When ZnPtAg3 (Cm, monoclinic) is calculated with r2SCAN meta-GGA, the conventional cell volume is 484.8 Å³ and the number of formula units Z is 6. When SrMoF6 (R-3) is calculated with HSE06 hybrid DFT, the conventional cell volume (hexagonal axes, Z = 3) is 499.9 Å³. When Zr2Zn3 (Cmcm) is calculated with r2SCAN meta-GGA, the conventional cell volume (20 atoms) is 355.0 Å³ and the volume per atom is 17.75 Å³. We ran r2SCAN meta-GGA on GaAlN2 (Pmn21) and found that its conventional cell volume is 87.24 Å³ and its number of atoms in the cell is 8. When WMo3S8 (Cm, monoclinic) is calculated with PET-OMAD-S+D3(BJ) (machine-learned potential), the conventional cell volume is 389.8 Å³ and the number of formula units Z is 2. When Sc5InO9 (Cm, monoclinic) is calculated with DFT (PBEsol), the conventional cell volume is 335.0 Å³ and the number of formula units Z is 2. When RbMn2CuAs2 (I4/mmm, tetragonal) is calculated with r2SCAN meta-GGA, the conventional cell volume is 283.0 Å³ and the number of atoms in the cell is 12. We ran MACE-MPA-0 (machine-learned potential) on InAlSe2 (I4/mcm, tetragonal) and found that its conventional cell volume is 447.0 Å³ and its number of formula units Z is 4. We ran r2SCAN meta-GGA on Mn3CoPtNi7 (Pmm2, orthorhombic) and found that its conventional cell volume (Z = 1) is 140.8 Å³. When Ag4Cu (I4/mmm, tetragonal) is calculated with PET-OMat-S (machine-learned potential), the conventional cell volume (Z = 2) is 166.2 Å³ and the volume per atom is 16.62 Å³. We ran DFT-LDA on LiCu3 (Pm-3m) and found that its conventional cell volume (Z = 1) is 43.19 Å³ and its volume per atom is 10.80 Å³. When cubic calcium stannate is calculated with r2SCAN meta-GGA, the conventional cell volume is 64.79 Å³ and the number of atoms in the cell is 5. When Cu2V2Mo7S18 (C2/m, monoclinic) is calculated with r2SCAN meta-GGA, the conventional cell volume (116 atoms) is 2075 Å³ and the volume per atom is 17.89 Å³. We ran r2SCAN meta-GGA on SrB2O3F2 (P21, monoclinic) and found that its conventional cell volume (Z = 2) is 158.4 Å³ and its volume per atom is 9.900 Å³. We ran PBE+D3(BJ) on ordered Cd0.5Zn0.5Cl2 (C2/m, monoclinic) and found that its conventional cell volume is 277.2 Å³ and its number of atoms in the cell is 12. When CsCdI3 (Pm-3m) is calculated with BLYP, the conventional cell volume is 239.2 Å³, the number of atoms in the cell is 5 and the volume per atom is 47.84 Å³. We ran PET-MAD-S 1.6+D3(BJ) (machine-learned potential) on C4H15B11Br6Si (P-1, triclinic) and found that its conventional cell volume (Z = 2) is 981.6 Å³. When SrCaF4 (I41/amd) is calculated with HSE06 hybrid DFT, the conventional cell volume is 359.2 Å³ and the number of formula units Z is 4. We ran DFT (PBEsol) on Nb2PtCu (C2/m, monoclinic) and found that its conventional cell volume (8 atoms) is 121.9 Å³. When YIrAl (P-62m) is calculated with DFT (PBEsol), the conventional cell volume is 168.2 Å³ and the number of atoms in the cell is 9. We ran r2SCAN+rVV10 on In2Se5 (C2/m, monoclinic) and found that its conventional cell volume is 381.4 Å³, its number of atoms in the cell is 14 and its volume per atom is 27.24 Å³. When Na4Fe3ZnAs4 (Pmm2, orthorhombic) is calculated with DFT (PBE), the conventional cell volume is 228.0 Å³ and the number of formula units Z is 1. We ran DFT (PBEsol) on VPb3 (Pm-3n) and found that its conventional cell volume (8 atoms) is 204.5 Å³. We ran HSE06+D3 on SrCaAl2Si2N6 (P1) and found that its conventional cell volume (12 atoms) is 139.7 Å³. We ran HSEsol on lithium hexafluorostannate (R3, rhombohedral) and found that its conventional cell volume (hexagonal axes, Z = 3) is 316.2 Å³. We ran r2SCAN+rVV10 on Au3In (P63/mmc, hexagonal) and found that its conventional cell volume is 144.3 Å³ and its number of atoms in the cell is 8. When Cr2MnFe (F-43m, cubic) is calculated with r2SCAN meta-GGA, the conventional cell volume (Z = 4) is 201.1 Å³ and the volume per atom is 12.57 Å³. When Lu2Co3Ga9 (Cmcm) is calculated with r2SCAN meta-GGA, the conventional cell volume (56 atoms) is 839.4 Å³. We ran r2SCAN+rVV10 on Zr2O4(CO2) (P-1, triclinic) and found that its conventional cell volume is 874.8 Å³ and its number of formula units Z is 8. We ran HSE06 hybrid DFT on MnIrCoSn (F-43m, cubic) and found that its conventional cell volume (Z = 4) is 241.0 Å³. When Ta3CrAl2C2 (P3m1, trigonal) is calculated with SevenNet-l3i5 (machine-learned potential), the conventional cell volume (8 atoms) is 110.3 Å³ and the volume per atom is 13.78 Å³. When Ba2NiZrO6 (Fm-3m) is calculated with r2SCAN meta-GGA, the conventional cell volume is 516.8 Å³ and the number of formula units Z is 4.